Calculated properties

According to DFT (r2SCAN), Sn$_{3}$In in #139 has a CIE L* of 94, an a* value of -2, a CIE 1976 b* coordinate of -1 and a metric chroma C*$_{ab}$ of 2. At the DFT-PBEsol level, SrAsP$_{2}$ in #2 shows a V/N of 22.8 Å^3/atom.